Simulation summary

Within r2SCAN+rVV10 with the gap of G₀W₀@r2SCAN, with independent particles, tetragonal KInTe2 (I4/mcm) (gap: G0W0) is found to have a largest principal static electronic refractive index n(0) of 2.73 and a Wemple–DiDomenico oscillator energy of 4.9 eV. rhombohedral HfSeS (R3m) was studied in r2SCAN with the gap of HSE06, with independent particles, where its largest principal static electronic refractive index n(0) equals 3.12 and its Wemple–DiDomenico oscillator energy equals 3.9 eV.